crystal	symmetry	functional	result
orthorhombic FeN2	Pnnm, No. 58	DFT-LDA	volume of the conventional unit cell (6 atoms) 43.01 Å³
rhombohedral Y2N	R-3m, No. 166	r2SCAN meta-GGA	volume of the conventional unit cell (hexagonal axes, Z = 3) 190.4 Å³
HfTiSnS6	R-3	PET-OMat-S+D3(BJ) (machine-learned potential)	volume of the conventional unit cell (hexagonal axes) 1129 Å³; number of formula units Z 6
cubic PdAl2	Fm-3m, No. 225	SevenNet-l3i5 (machine-learned potential)	volume of the conventional unit cell (Z = 4) 209.6 Å³
monoclinic PtP2S6	C2, No. 5	vdW-DF3-opt2	volume of the conventional unit cell 368.8 Å³; number of formula units Z 2
hexagonal LuCuIn	P-62m, No. 189	r²SCAN+D3(BJ)-ATM	volume of the conventional unit cell 176.5 Å³; number of formula units Z 3
tetragonal SiO2	I41/amd, No. 141	GGA-PBEsol	volume of the conventional unit cell (Z = 4) 103.6 Å³
hexagonal NaMgP	P-6m2, No. 187	PET-OMAD-S (machine-learned potential)	volume of the conventional unit cell 71.31 Å³; number of formula units Z 1